## TaZn2N3 in Cmc21, temperature: 900, carriers: electrons, doping: 19
r²SCAN results
AMSET n-type PF_best/PF_worst at 900 K and the optimal doping for the best axis: 9.7
peak n-type ZT at 900 K with an assumed lattice thermal conductivity: 0.39
electron DP constant: 1.1 eV
ε∞ used in AMSET: 6.4
static dielectric constant εs (AMSET input): 12.1
effective polar optical phonon energy: 69 meV